Computed values

| Formula | Symmetry | Theory | Result |
|---|---|---|---|
| Ni3Co4Al | P4/mmm | r²SCAN | unit-cell volume (8 atoms) 87.71 Å³; volume per atom 10.96 Å³ |
| Cs₂F₄V | I4/mmm | LDA | unit-cell volume (14 atoms) 241.9 Å³ |
| Nb₄SiZn | P4/mcc | r²SCAN | unit-cell volume 197.9 Å³; number of atoms in the cell 12 |
| AgSO3 | P21/m | r²SCAN | unit-cell volume (Z = 4) 250.4 Å³ |